ZnAl2Te4 (space group I-4) was studied in r²SCAN and r²SCAN+rVV10 (remark: signs depend on the cell's orientation), where its ions' part of the Pockels coefficient (r41) equals -0.23 pm/V, its ions' part of the Pockels coefficient (r63) equals -0.10 pm/V, its ions' part of the Pockels coefficient (r51) equals 0.06 pm/V and its ions' part of the Pockels coefficient (r13) equals -0.03 pm/V.

W2MoTe6 (space group P3m1) was studied in r²SCAN and r²SCAN+rVV10 (remark: signs depend on the cell's orientation), where its ions' part of the Pockels coefficient (r33) equals -0.04 pm/V, its ions' part of the Pockels coefficient (r22) equals 0.03 pm/V, its ions' part of the Pockels coefficient (r51) equals 0.00 pm/V and its ions' part of the Pockels coefficient (r13) equals 0.00 pm/V.

Ba2WO3F4 (space group No. 9) was studied in r2SCAN (remark: signs depend on the cell's orientation), where its ions' part of the Pockels coefficient (r33) equals 6.32 pm/V, its ions' part of the Pockels coefficient (r23) equals 3.94 pm/V, its ions' part of the Pockels coefficient (r31) equals -3.28 pm/V, its ions' part of the Pockels coefficient (r21) equals -3.01 pm/V, its ions' part of the Pockels coefficient (r53) equals -1.77 pm/V and its ions' part of the Pockels coefficient (r42) equals 1.43 pm/V.

Within r²SCAN and r²SCAN+rVV10, WSe2 (space group No. 187) (remark: signs depend on the cell's orientation) is found to have an ions' part of the Pockels coefficient (r22) of -0.03 pm/V.